DFT (r2SCAN) run on hcp zinc (0001) surface in P63/mmc, Zn-terminated, with Zn beneath finished: shift of the outer Zn atoms toward the vacuum, relative to the slab midplane = -0.11 Å
DFT (r2SCAN) run on pyrochlore terbium titanate finished: electronic contribution to the dielectric constant = 5.44, refraction index = 2.33, n_max − n_min = 0.000, sub-gap reflectivity R = 0.160, αe = 18.4 Å³ per formula unit